Simulation summary

1. cubic ZrCoPdAl intermetallic [F-43m]: r²SCAN distance between the nearest cobalt and aluminum atoms 2.72 Å, distance between the nearest palladium and aluminum atoms 2.72 Å, distance between the nearest zirconium and cobalt atoms 2.72 Å